## RbLiSO4 [P21/c]
r2SCAN results
effective mass of electrons along the crystallographic b axis: 0.57 mₑ
electron effective mass along a: 0.57 mₑ
conduction-band effective mass along c: 0.62 mₑ

## CoGaSe3 [Pnma]
r2SCAN results
effective mass of electrons along the crystallographic b axis: 1.5 mₑ
conduction-band effective mass along c: 1.5 mₑ
electron effective mass along a: 2.0 mₑ

## trigonal MgPuBr₆ [P3̄1m]
r²SCAN+rVV10 results
conduction-band effective mass along c: 13 mₑ

## triclinic RbAgAuCl₆ [P1]
r²SCAN+rVV10 results
electron effective mass along an axis tilted 4 degrees from [110]: 2.9 mₑ
effective mass of electrons at an angle of 18° to the crystallographic c axis: 11 mₑ

## monoclinic PbP₂O₇ [P2₁]
r2SCAN results
m_e* (21° from a*): 0.54 mₑ
effective mass of electrons along the crystallographic b axis: 0.58 mₑ
electron effective mass along an axis tilted 6 degrees from [101̄]: 1.3 mₑ

## tetragonal LiV₃Co₄Sb₄ [I4̄2m]
r2SCAN results
conduction-band effective mass parallel to the ab plane: 1.2 mₑ
conduction-band effective mass along c: 0.73 mₑ

## tetragonal Mg₂SiTe₄ [I4̄2m]
r²SCAN+rVV10 results
conduction-band effective mass parallel to the ab plane: 0.75 mₑ
conduction-band effective mass along c: 0.55 mₑ

## monoclinic La₂TcO₆ [P2₁/c]
r2SCAN results
effective mass of electrons along the crystallographic b axis: 1.6 mₑ
electron effective mass along an axis tilted 8 degrees from [101̄]: 2.3 mₑ
electron effective mass along an axis tilted 23 degrees from [101]: 3.1 mₑ

## triclinic C₁₆H₁₆N₂OS [P1̄]
r²SCAN+rVV10 results
m_e* (20° from a*): 3.0 mₑ
electron effective mass along an axis tilted 18 degrees from [011]: 7.5 mₑ
electron effective mass along an axis tilted 12 degrees from [111̄]: 9.8 mₑ

## orthorhombic PuSeI [Pmmn]
r²SCAN+rVV10 results
effective mass of electrons along the crystallographic b axis: 5.6 mₑ

## monoclinic CaAgF₆ [C2/m]
r2SCAN results
m_e* (6° from a*): 1.2 mₑ
effective mass of electrons at an angle of 6° to the crystallographic c axis: 1.9 mₑ
effective mass of electrons along the crystallographic b axis: 4.8 mₑ

## triclinic KAg₂NbBr₈ [P1̄]
r²SCAN+rVV10 results
m_e* (9° from a*): 0.59 mₑ
electron effective mass along an axis tilted 5 degrees from [011]: 0.83 mₑ
electron effective mass along an axis tilted 20 degrees from [011̄]: 1.8 mₑ